DFT results

crystal & space group & method & remark & result \\
\hline
Be$_{4}$CdSnS$_{6}$ & P2/m & HSE12s & doubtful: it relaxed to a cell whose proportions differ from the given one's by over 8% & unit cell volume 194.9 Å³; number of atoms in the cell 12 \\
Ta$_{2}$Mo$_{2}$C$_{3}$ & R$\bar{3}$m & r2SCAN & - & unit cell volume (hexagonal axes) 247.8 Å³; number of formula units Z 3; volume per atom 11.80 Å³ \\
YCuAl & P$\bar{6}$2m & r2SCAN & - & unit cell volume (9 atoms) 171.1 Å³ \\
Ti$_{2}$SiN & R3m & r2SCAN & - & unit cell volume (hexagonal axes, Z = 3) 146.9 Å³ \\
EuOs$_{4}$Sb$_{12}$ & Im$\bar{3}$ & r2SCAN & - & unit cell volume (34 atoms) 823.1 Å³ \\
WMoN$_{2}$ & P$\bar{3}$m1 & PBE & doubtful: the cells may differ in a second way, such as a distortion that only some of them made, so their differences needn't come from the stated change & unit cell volume (4 atoms) 40.59 Å³ \\
Ca4GeSi & Cmmm & r2SCAN & - & unit cell volume (12 atoms) 425.5 Å³ \\
TiCoRhZn & F$\bar{4}$3m & r2SCAN & - & unit cell volume 207.8 Å³; number of formula units Z 4 \\
cubic perovskite strontium hafnium sulfide & - & LDA & - & unit cell volume 115.1 Å³; number of formula units Z 1; volume per atom 23.03 Å³ \\
orthorhombic TiNiSi & - & MACE-MPA-0 (machine-learned potential) & - & unit cell volume (12 atoms) 159.2 Å³ \\
Cd$_{4}$SSe$_{2}$Te & Cmmm & PBEsol & - & unit cell volume 364.1 Å³; number of formula units Z 2 \\
GaAlF$_{6}$ & C2/m & r2SCAN & - & unit cell volume 614.9 Å³; number of atoms in the cell 48 \\
PtNi3 & C2/c & PBE & - & unit cell volume (Z = 4) 195.7 Å³; volume per atom 12.23 Å³ \\
CrMnB$_{4}$ & Pmmm & PBE & not the ground state; doubtful & unit cell volume (Z = 1) 45.83 Å³; volume per atom 7.638 Å³ \\
Al$_{2}$GaInO$_{6}$ & Cm & MACE-MPA-0 (machine-learned potential) & - & unit cell volume 223.4 Å³; number of atoms in the cell 20 \\
TiVN2 & P4/nmm & r2SCAN & - & unit cell volume (Z = 2) 74.08 Å³ \\
La$_{3}$RhO$_{7}$ & Cmcm & r2SCAN & - & unit cell volume (Z = 4) 631.8 Å³ \\
Fe$_{2}$NiAl$_{3}$ & P4/mmm & PBEsol & - & unit cell volume 69.28 Å³; number of atoms in the cell 6 \\
PaHO2 & P63/mmc & r2SCAN & - & unit cell volume (8 atoms) 83.68 Å³ \\
Cu2ZnGeSe4 & I-4 & r2SCAN+rVV10 & - & unit cell volume 343.4 Å³; number of formula units Z 2 \\
CaAlSi & Cmcm & r2SCAN & - & unit cell volume (12 atoms) 249.4 Å³ \\
CaYZn & Cm & PBEsol & doubtful: it relaxed to a cell whose proportions differ from the given one's by over 8% & unit cell volume (6 atoms) 161.9 Å³ \\
LaAgLi & P$\bar{6}$m2 & PBE & - & unit cell volume (3 atoms) 74.70 Å³; volume per atom 24.90 Å³ \\
YPd$_{4}$Al & Cmmm & r2SCAN & - & unit cell volume (Z = 2) 208.2 Å³ \\
Sn & Pbam & PBEsol & - & unit cell volume 581.3 Å³; number of atoms in the cell 16; volume per atom 36.33 Å³ \\
HfZr$_{2}$Ti$_{3}$Al$_{6}$ & C2/m & r2SCAN & - & unit cell volume (Z = 2) 421.8 Å³; volume per atom 17.58 Å³ \\
HfTiPd2Cu2Al2 & P-4m2 & SCAN & - & unit cell volume 116.8 Å³; number of formula units Z 1 \\
Li$_{2}$Cu$_{2}$Co$_{5}$O$_{10}$ & P$\bar{3}$m1 & r2SCAN & - & unit cell volume (19 atoms) 171.0 Å³ \\
MnGeO4 & Cmmm & LDA & not the ground state & unit cell volume 108.8 Å³; number of atoms in the cell 12 \\
Cu$_{2}$ZnIn$_{2}$S$_{5}$ & Cm & PBEsol & - & unit cell volume (20 atoms) 409.6 Å³ \\
TaVO$_{5}$ & P2$_{1}$/m & PBE & - & unit cell volume 185.4 Å³; number of formula units Z 2; volume per atom 13.24 Å³ \\
SrPtGe & P2$_{1}$3 & MACE-MPA-0 (machine-learned potential) & - & unit cell volume (12 atoms) 299.6 Å³ \\